Calculated properties

Crystal  Symmetry  Method  Photon energy at which the direct absorption coefficient reaches 1 μm⁻¹ [eV]  Theoretical offset of the absorption onset above the band gap [eV]  Photon energy at which the direct absorption coefficient reaches 10 μm⁻¹ [eV]  Direct optical absorption coefficient α at λ = 589 nm [per μm]  Theoretical maximum power conversion efficiency of a 0.5 μm thick solar cell from direct absorption [%]
tetragonal Rb2AgMg2F7  I4/mmm  r2SCAN shifted to the HSE06 gap  6.21  0.78  7.66  0.00  0.0